{"formula": "In7Sn4Bi", "sg": "C2/m, monoclinic", "xc": "DFT (r2SCAN)", "D(EF) [per eV per atom]": 0.46}